| Crystal | Space group | Functional | Result |
|---|---|---|---|
| Sr2InGe2 | P4/mbm | r²SCAN | average volume of strontium atoms by Bader partitioning 20.3 Å^3; average volume of indium atoms by Bader partitioning 34.0 Å^3; average volume of germanium atoms by Bader partitioning 31.1 Å^3 |
| CaYAg2 | P4/mmm | r²SCAN | average volume of calcium atoms by Bader partitioning 15.5 Å^3; average volume of yttrium atoms by Bader partitioning 17.0 Å^3; average volume of silver atoms by Bader partitioning 32.8 Å^3 |
| Fr3Mn2Cl8 | C2/m | r²SCAN+U+rVV10 | average volume of francium atoms by Bader partitioning 42.2 Å^3; average volume of manganese atoms by Bader partitioning 13.0 Å^3; average volume of chlorine atoms by Bader partitioning 35.1 Å^3 |
| Ni2CuGa2 | P4/mbm | r²SCAN | average volume of nickel atoms by Bader partitioning 12.3 Å^3; average volume of copper atoms by Bader partitioning 13.2 Å^3; average volume of gallium atoms by Bader partitioning 12.2 Å^3 |